Computed values

Calculations on Ti₄TaNi₅Sn₅ (#160) with r2SCAN yield an E_hull of 14 meV/atom, a cohesion energy of 4.91 eV atom⁻¹, a DOS at the Fermi level of 0.29 per eV per atom, an unrenormalised electronic heat capacity coefficient of 10.3 mJ/(mol K²), a volumetric mass density of 8.08 g/cm3 and a heat of formation with spin-orbit effects included of -0.496 eV atom⁻¹. With r2SCAN, we obtain for Y₄GaN₂S (#187) an E_hull of 119 meV/atom, a cohesion energy of 5.61 eV atom⁻¹, a DOS at the Fermi level of 0.38 per eV per atom, an unrenormalised electronic heat capacity coefficient of 7.12 mJ/(mol K²) and a volumetric mass density of 5.35 g/cm3. Calculations on Y₃Ni₆Al₂ (#229) with first-order quasi-harmonic phonons in HSE06 (with r2SCAN's k-mesh correction) yield a HSE06 direction-averaged linear CTE at 300 K of 11.55 ppm/K, an average linear CTE (300–1000 K, HSE06) of 12.1 ppm/K, a HSE06-calculated mean Grüneisen constant at 300 K of 1.49, a HSE06-calculated thermal pressure slope αV·KT at 300 K of 3.63 MPa/K, a HSE06 bulk modulus (Reuss average) at 300 K of 102.3 GPa and a constant-pressure heat capacity Cp at 300 K (HSE06) of 264 J/(mol K). With r2SCAN, we obtain for ZrNb₃O₆ (#148) a constant-volume heat capacity at 50 K of 17 J/(mol K), a constant-volume heat capacity at 100 K of 66 J/(mol K), a constant-volume heat capacity at 200 K of 150 J/(mol K), a constant-volume heat capacity at 298 K of 192 J/(mol K), a constant-volume heat capacity at 600 K of 232 J/(mol K) and a constant-volume heat capacity at 1000 K of 243 J/(mol K). Calculations on La6As2P3Se (C2/m) with r2SCAN+rVV10 yield an E_hull of 4 meV/atom, a cohesion energy of 5.68 eV atom⁻¹, a DOS at the Fermi level of 0.20 per eV per atom, an unrenormalised electronic heat capacity coefficient of 5.8 mJ/(mol K²) and a volumetric mass density of 5.65 g/cm3. With r2SCAN+U, we obtain for Bi₂ZnMnO₆ (#146) a constant-volume heat capacity at 50 K of 43 J/(mol K), a constant-volume heat capacity at 100 K of 93 J/(mol K), a constant-volume heat capacity at 200 K of 167 J/(mol K), a constant-volume heat capacity at 298 K of 203 J/(mol K), a constant-volume heat capacity at 600 K of 236 J/(mol K) and a constant-volume heat capacity at 1000 K of 244 J/(mol K). With r2SCAN, we obtain for La₃Al₄Ge₂ (#12) an E_hull of 7 meV/atom, a cohesion energy of 4.48 eV atom⁻¹, a DOS at the Fermi level of 0.33 per eV per atom, an unrenormalised electronic heat capacity coefficient of 7.11 mJ/(mol K²) and a volumetric mass density of 5.09 g/cm3. Calculations on Ta₆W (#148) with r2SCAN yield an E_hull of 20 meV/atom, a cohesion energy of 7.98 eV atom⁻¹, a DOS at the Fermi level of 1.04 per eV per atom, an unrenormalised electronic heat capacity coefficient of 17.08 mJ/(mol K²), a volumetric mass density of 17.03 g/cm3 and a heat of formation with spin-orbit effects included of -0.020 eV atom⁻¹. Calculations on Zr₂TiNiPd₃As₄ (#6) with r2SCAN yield an E_hull of 19 meV/atom, a cohesion energy of 4.90 eV atom⁻¹, a DOS at the Fermi level of 0.11 per eV per atom, an unrenormalised electronic heat capacity coefficient of 2.9 mJ/(mol K²) and a volumetric mass density of 7.99 g/cm3. With r2SCAN, we obtain for RhIn8Bi2 (Cm) an E_hull of 92 meV/atom, a cohesion energy of 2.74 eV atom⁻¹, a DOS at the Fermi level of 0.46 per eV per atom, an unrenormalised electronic heat capacity coefficient of 11.9 mJ/(mol K²), a volumetric mass density of 8.26 g/cm3 and a heat of formation with spin-orbit effects included of -0.083 eV atom⁻¹. Calculations on amorphous Al60Mg34Zr6 oxide with r2SCAN+rVV10 (remark: a learned potential made the glass) yield a phonon entropy Sph (T = 300 K) of 1.73 k_B per atom and a zero point energy EZP of 84.5 meV/atom. Calculations on double perovskite LiBa2ReO6 (Fm-3m) with r2SCAN, quasi-harmonic to first order, at constant pressure, with the electrons' part, if any yield a r2SCAN isobaric heat capacity at 300 K of 207 J/(mol K). With r2SCAN, we obtain for Mg6CuAg5 (Cmmm) an E_hull of 15 meV/atom, a cohesion energy of 2.55 eV atom⁻¹, a DOS at the Fermi level of 0.27 per eV per atom, an unrenormalised electronic heat capacity coefficient of 7.6 mJ/(mol K²) and a volumetric mass density of 5.90 g/cm3. Calculations on Sr₄Ti₃TaO₁₂ (#229) with r2SCAN+U yield an E_hull of 3 meV/atom, a DOS at the Fermi level of 0.15 per eV per atom, an unrenormalised electronic heat capacity coefficient of 7.2 mJ/(mol K²), a volumetric mass density of 5.85 g/cm3 and a heat of formation with spin-orbit effects included of -3.427 eV atom⁻¹. Calculations on YAgTeSe (Cmm2) with r2SCAN+rVV10 yield a constant-volume heat capacity at 50 K of 50.0 J/(mol K), a constant-volume heat capacity at 100 K of 80.0 J/(mol K), a constant-volume heat capacity at 200 K of 94.0 J/(mol K), a constant-volume heat capacity at 298 K of 97.2 J/(mol K), a constant-volume heat capacity at 600 K of 99.2 J/(mol K) and a constant-volume heat capacity at 1000 K of 99.6 J/(mol K). Calculations on LaPdAgSi₂ (#119) with r2SCAN yield an E_hull of 18 meV/atom, a cohesion energy of 4.76 eV atom⁻¹, a DOS at the Fermi level of 0.36 per eV per atom, an unrenormalised electronic heat capacity coefficient of 4.30 mJ/(mol K²) and a volumetric mass density of 7.17 g/cm3.